Simulation summary

At the r2SCAN+rVV10 level, triclinic Ra2P2S6 [P-1, triclinic] shows a unit cell volume (Z = 1) of 260.3 Å³ and a volume per atom of 26.03 Å³. According to r²SCAN, tetragonal Gd3Si6N11 [P4bm, tetragonal] has a unit cell volume of 481.2 Å³ and a number of atoms in the cell of 40.